DFT results

Formula & Symmetry & Method & Electric field gradient Vzz at N [×10²¹ V/m²] & EFG asymmetry parameter η at the N site & Magnitude of the N quadrupole coupling constant [MHz] & Highest pure quadrupole resonance frequency of nitrogen [MHz] \\
\hline
C15H15NO5 & P-1 & r2SCAN+rVV10 & -8.84 & 0.06 & 4.37 & 3.34 \\